Simulation summary

PbO in Cmcm, orthorhombic by r2SCAN+rVV10 -> hole density of states mass 1.5 m_e, effective density of valence states at 300 K 4.4e+19 per cm³, distance to the next valence band 1.08 eV
Tl2HfSe3 in P21/m, monoclinic, point defect N_{Se}, at (0.69, 0.25, 0.01) on a 2e lattice site by r2SCAN+rVV10 with HSE06 band edges -> transition level above valence band (0/-1) 0.01 eV